First-principles data

Calculations on orthorhombic Mg2InSbN4 [Pmn2_1] with r2SCAN yield a spontaneous polarisation of 113 μC/cm², a switching barrier upper bound of 99.1 meV/atom, a polar well depth upper bound of 99.1 meV/atom, an ideal switching field upper bound of 28.9 MV/cm and a non-polar reference's energy above the crystal of 99.1 meV/atom.

With r2SCAN, we obtain for rhombohedral Zn2GaSbO6 [R3] a spontaneous polarisation of 54.2 μC/cm², a switching barrier upper bound of 15.9 meV/atom, a polar well depth upper bound of 14.7 meV/atom, an ideal switching field upper bound of 13.0 MV/cm and a non-polar reference's energy above the crystal of 14.7 meV/atom.

With r²SCAN+rVV10, we obtain for orthorhombic V2O5 [Pmmn] a spontaneous polarisation of 0.0 μC/cm².

With r²SCAN+U, we obtain for triclinic Ba2CuMgMn2F14 [P-1] a spontaneous polarisation of 0.0 μC/cm².